Simulation summary

HSEsol gives tetragonal MgVGe (P4/nmm) a volume of the unit cell of 96.93 Å³ and a number of atoms in the cell of 6. HSE06+D3 predicts that orthorhombic TaOF2 (Cmmm) has a volume of the unit cell (16 atoms) of 251.5 Å³. r2SCAN+rVV10 gives rhombohedral FeBr3 (R-3c) a volume of the unit cell (hexagonal axes) of 601.9 Å³ and a number of formula units Z of 6. LDA predicts that CaBiSbF8 (Cm) has a volume of the unit cell (22 atoms) of 303.7 Å³ and a volume per atom of 13.80 Å³. r²SCAN predicts that orthorhombic CoO(OH) (Fdd2) has a volume of the unit cell of 435.2 Å³ and a number of atoms in the cell of 64. r²SCAN gives SrIn2Sn3 (C2/c) a volume of the unit cell of 683.3 Å³ and a number of atoms in the cell of 24. r2SCAN+D4 predicts that FrICl2 (R-3m) has a volume of the unit cell (hexagonal axes, Z = 3) of 438.8 Å³ and a volume per atom of 36.56 Å³. r²SCAN gives rhombohedral AcTiO3 (R-3c) a volume of the unit cell (hexagonal axes, Z = 6) of 387.3 Å³. HSE06 gives rhombohedral Zn6MgS6Se (R3m) a volume of the unit cell (hexagonal axes) of 873.2 Å³ and a number of atoms in the cell of 42. r²SCAN predicts that SrSO3 (P21/m) has a volume of the unit cell of 141.4 Å³ and a number of atoms in the cell of 10. PBE gives hexagonal NbMoN2 (P63/mmc) a volume of the unit cell (Z = 2) of 83.72 Å³. PET-OMAD-S (machine-learned potential) predicts that RbInAsH (P63mc) has a volume of the unit cell (8 atoms) of 205.6 Å³. r2SCAN+D3(BJ) gives tetragonal Zn2SeTe (P-4m2) a volume of the unit cell of 100.7 Å³, a number of formula units Z of 1 and a volume per atom of 25.17 Å³. WC predicts that trigonal Pt2Ni (P-3m1) has a volume of the unit cell (Z = 1) of 41.49 Å³. r²SCAN gives orthorhombic RhAl2 (Cmcm) a volume of the unit cell (12 atoms) of 167.8 Å³. PET-OMAD-S (machine-learned potential) gives rhombohedral MgZnW2O6 (R3) a volume of the unit cell (hexagonal axes, 30 atoms) of 316.0 Å³.